Calculated properties

crystal  space group  theory  result
α-elemental tin  Fd-3m, no. 227  DFT-PBE  conventional cell volume 294.4 Å³; number of atoms in the cell 8
Bi2ScGaO6  R3, no. 146  hybrid DFT (HSE06)  conventional cell volume (hexagonal axes, Z = 3) 391.2 Å³; volume per atom 13.04 Å³
siderite (iron(II) carbonate)  R-3c, no. 167  DFT (r2SCAN)  conventional cell volume (hexagonal axes) 289.6 Å³; number of atoms in the cell 30
Nb2SiC  P6_3/mmc, no. 194  DFT (r2SCAN)  conventional cell volume 111.4 Å³; number of atoms in the cell 8
TiCr2Mn  F-43m, no. 216  DFT (LDA)  conventional cell volume 184.2 Å³; number of formula units Z 4
ordered GaTe0.25Se0.5S0.25  Pm, no. 6  r2SCAN+D3(BJ)  conventional cell volume (8 atoms) 204.4 Å³
AlSBr  C2/m, no. 12  r2SCAN+D3(BJ)  conventional cell volume (12 atoms) 311.4 Å³; volume per atom 25.95 Å³
ordered AlSi0.5Ge0.5O3  P31m, no. 157  hybrid DFT (HSE06)  conventional cell volume (10 atoms) 111.9 Å³; volume per atom 11.19 Å³
TiInO3  R3c, no. 161  DFT-PBEsol  conventional cell volume (hexagonal axes) 338.9 Å³; number of atoms in the cell 30
Fe2Pb2O7  Ima2, no. 46  PBE+U  conventional cell volume 563.6 Å³; number of atoms in the cell 44
ordered Sn0.2Ge0.1Si0.7  Imm2, no. 44  PET-MAD-S 1.6 (machine-learned potential)  conventional cell volume 460.8 Å³; number of atoms in the cell 20; volume per atom 23.04 Å³
ordered CdS0.5Te0.5  P3m1, no. 156  PET-MAD-S 1.6 (machine-learned potential)  conventional cell volume (4 atoms) 120.0 Å³; volume per atom 30.00 Å³
CsNaF2  Pnma  r2SCAN+rVV10  conventional cell volume 295.7 Å³; number of atoms in the cell 16; volume per atom 18.48 Å³
WMoN  P-42_1m, no. 113  DFT-PBEsol  conventional cell volume (Z = 4) 141.6 Å³
Li2YScI8  C2/m, no. 12  HSE06+D3  conventional cell volume 887.4 Å³; number of atoms in the cell 24
Ba2TiMnSe6  P-3m1, no. 164  PET-OMat-S (machine-learned potential)  conventional cell volume (10 atoms) 258.1 Å³; volume per atom 25.81 Å³